HSE predicts that the N_O defect in aragonite calcium carbonate (site 8d at 0.09 0.03 0.82) (remark: further charges may be stable) has a (0/-) acceptor level above the valence band of 2.73 eV and a (0/-) acceptor level below the conduction band of 3.49 eV.